Computed values

Q: What does rigid-ion Morse (force field) give for K2NiF4-type Ca2SiO4 (space group I4/mmm) (+3% shear strain between [001] and [100])?
A: The lowest q = 0 optical phonon frequency ν$_{opt}$ (minus sign if imaginary) is 184.6 cm⁻¹.